SrMgTiPt₂ (I4̄m2, no. 119) was studied in r2SCAN meta-GGA, where its unit cell volume equals 211.3 Å³ and its number of formula units Z equals 2.
Within DFT-LDA, Zn₂Ge (Fm3̄m, no. 225) is found to have a unit cell volume of 203.8 Å³ and a number of atoms in the cell of 12.